First-principles data

Crystal	Symmetry	Method	Result
SbSn<sub>3</sub>Te<sub>4</sub>Y<sub>8</sub>	R-3m	r2SCAN+rVV10	volume of the unit cell (hexagonal axes, Z = 3) 1428 Å³
InPdU	P-62m	LDA	volume of the unit cell 182.2 Å³; number of formula units Z 3; volume per atom 20.25 Å³
tungsten dinitride	P-6m2	PBE	volume of the unit cell 28.98 Å³; number of atoms in the cell 3
Ag<sub>6</sub>AlMg	P-6m2	r2SCAN	volume of the unit cell 135.8 Å³; number of atoms in the cell 8
TiNb5Ga2C2	Amm2	MACE-MPA-0 (machine-learned potential)	volume of the unit cell (Z = 2) 292.3 Å³
AlGe<sub>3</sub>Ni<sub>2</sub>	C222<sub>1</sub>	PBEsol	volume of the unit cell (24 atoms) 341.6 Å³
AuLaSiZn<sub>2</sub>	Imm2	PBEsol	volume of the unit cell (10 atoms) 188.9 Å³
Lu<sub>4</sub>O<sub>14</sub>PbSn<sub>3</sub>	R-3m	MACE-MPA-0 (machine-learned potential)	volume of the unit cell (hexagonal axes, 66 atoms) 842.6 Å³
MgNb<sub>3</sub>O<sub>6</sub>	P6<sub>3</sub>22	r2SCAN	volume of the unit cell 238.4 Å³; number of formula units Z 2
AgGa<sub>5</sub>Te<sub>8</sub>	C2	r2SCAN+rVV10	volume of the unit cell 859.3 Å³; number of formula units Z 2
BiCaLi	F-43m	r2SCAN+rVV10	volume of the unit cell 371.9 Å³; number of atoms in the cell 12
BNi<sub>4</sub>Pb	P4/mmm	optB88-vdW	volume of the unit cell (Z = 1) 79.13 Å³
KPrS<sub>2</sub>	R-3m	r2SCAN	volume of the unit cell (hexagonal axes) 335.4 Å³; number of formula units Z 3; volume per atom 27.95 Å³
Ba2Be2HfO6	R-3m	HSE06	volume of the unit cell (hexagonal axes, Z = 3) 440.9 Å³
Ca<sub>2</sub>K<sub>3</sub>O<sub>6</sub>Ru	C2/m	r2SCAN	volume of the unit cell 350.6 Å³; number of formula units Z 2; volume per atom 14.61 Å³
Al<sub>6</sub>Ti	C2/m	r2SCAN	volume of the unit cell (Z = 2) 226.3 Å³